DFT results

Compound & Symmetry & System & Method & Remark & Result \\
\hline
LaCeO2Se & P3m1 & - & r2SCAN & - & magnetisation 0.11 T \\
La2CoGe & R3m & on the lattice of La2CoSi & PBEsol & - & lowest optical phonon at the zone centre (negative if imaginary) 32.98 cm⁻¹ \\
AlIr$_2$ZrSr & I-4m2, tetragonal & - & r2SCAN & - & electrons per atom (filled shells, Zr 4d) 3.1; band centre from the Fermi level (filled shells, Zr 4d) -2.72 eV; electrons per atom (filled shells, Ir 5d) 8.2; band centre from the Fermi level (filled shells, Ir 5d) -2.86 eV; electrons per atom (filled shells, Al 3p) 2.2; band centre from the Fermi level (filled shells, Al 3p) -3.27 eV \\
orthorhombic K$_2$PtS$_2$(001) grown on rhombohedral BaTiF$_6$(10-10) & - & - & r²SCAN+rVV10 & - & work of separation 0.490 J/m²; shortest distance across 2.60 Å; interface dipole -2.22 eV \\
Y$_6$Ge$_2$SiSe$_3$ & C2/m, monoclinic & - & r²SCAN+rVV10 & - & formation energy -1.60 eV per atom \\
GdBrF$_2$ & R-3m, rhombohedral & - & r²SCAN+rVV10 & - & electron density of states mass 38 m_e; effective density of conduction states at 300 K 5.8e+21 per cm³; distance to the next conduction band of its spin 0.00 eV; distance to the conduction bottom of the other spin 1.71 eV; hole mass 2.3 m_e; hole density of states mass 3.6 m_e \\
Sr2Ho3Ir4Si10 & P4/mbm & - & r2SCAN & 4f moments left out & magnetic moment 0.00 μB per atom \\
RhCu$_3$Ba$_2$F$_{12}$ & R-3m, rhombohedral & - & r²SCAN+U & - & field gradient Vzz (Ba) -3.36 ×10²¹ V/m²; field gradient's asymmetry (Ba) 0.00; quadrupole coupling size (Ba) 19.2 MHz; highest NQR line (Ba) 9.59 MHz; field gradient Vzz (Cu) 1.56 ×10²¹ V/m²; field gradient's asymmetry (Cu) 0.78 \\
MgScRbBr$_6$ & P312, trigonal & - & HSE06 & - & calculated band gap 4.75 eV \\
In4Ga3As7 & P1 & neutral In vacancy (site 3 of 4), 28-atom cell, from the pure elements & LDA & doubtful: it includes the strain energy of another functional's geometry & formation energy 3.30 eV \\
Ta$_3$BC$_2$ & I4/mmm, tetragonal & - & r2SCAN & - & plasma frequency 6.56 eV; rms Fermi velocity 7.94 ×10⁵ m/s; resistivity times mean free path 9.22 ×10⁻¹⁶ Ω m²; lowest plasma frequency 6.51 eV; highest plasma frequency 6.59 eV; resistivity times mean free path along best axis 9.14 ×10⁻¹⁶ Ω m² \\
cubic BaTaF7 & No. 205 & point defect F_i, optimal growth conditions for forming the defect & r²SCAN with HSE06 band edges & - & formation energy with Fermi level in mid gap 0.86 eV \\
Bi6Ti3RuO18 & P1 & - & r2SCAN & - & log moment slope with log volume -0.43 \\
MgSe0.8125Te0.1875/In0.9375Al0.0625As0.9375P0.0625 on ZnSe0.3125Te0.6875(110) & - & - & HSE06 + SOC & - & hole barrier from the first layer into the second -1.327 eV; calculated first layer's gap 2.998 eV; calculated second layer's gap 0.548 eV \\
HgSnS$_2$(1 0 0) slab & P-1, triclinic & 7.5-Å-thick slab & HISS & doubtful: it includes the strain energy of another functional's geometry & surface energy 0.13 J/m² \\
Hg$_3$Eu & P6$_3$/mmc, hexagonal & - & r²SCAN+SOC & not the ground state & magnetic moment 1.78 μB per atom \\
Ge3Si7 & Imm2 & - & HSE06 & - & electron effective mass 0.26 electron masses \\
CuAlAs4 & Pc & - & HSE06 & - & calculated least direct gap 1.48 eV; calculated band gap with spin-orbit coupling 1.12 eV; density 4.73 g/cm³; energy above competing phases 33 meV/atom \\
V$_2$AgF$_{12}$ & P-1, triclinic & - & r²SCAN+rVV10 & - & electron mass (at 6° from b) 18 m_e \\
ordered HgGe$_{0.5}$Si$_{0.5}$As$_2$ & I-4, tetragonal & temperature: 600 K & r²SCAN+rVV10 & - & lattice thermal conductivity 0.49 W/(m K); isotopically pure lattice thermal conductivity 0.49 W/(m K); lattice thermal conductivity in 100 nm grains 0.43 W/(m K); lattice thermal diffusivity 0.29 mm²/s; isochoric heat capacity 1.67 MJ/(m³ K); heat capacity weighted anharmonic linewidth percent of frequency 7.0 \\
GaInZn & F-43m, cubic & - & r2SCAN & - & interband ε2 (3 eV) 8.2; interband ε2 (5 eV) 2.4 \\
MgRb$_4$F$_6$ & R-3c, rhombohedral & - & r2SCAN & - & distance to the next valence band 0.00 eV \\
Ga$_2$Ba$_3$As$_4$ & C2/c, monoclinic & - & r²SCAN+rVV10 & - & energy above hull 12 meV/atom; cohesive energy 3.85 eV/atom; density 5.28 g/cm³ \\
ZrCoBi & F-43m & electrons & r²SCAN + SOC & The undoped crystal's own electrons and holes change the coefficient by 10 μV/K or more up to 10¹⁹ per cm³ at 900 K, and the second set's often at heavier doping and lower temperature too. Those values hang on the gap, and on giving electrons and holes the same relaxation time. HSE06 gives these bands a gap of 1.24 eV & Seebeck coefficient at 300 K (doping 1e+18 per cm³) -677 μV/K; Seebeck coefficient at 300 K (doping 1e+19 per cm³) -479 μV/K; Seebeck coefficient at 300 K (doping 1e+20 per cm³) -282 μV/K; Seebeck coefficient at 300 K (doping 1e+21 per cm³) -104 μV/K \\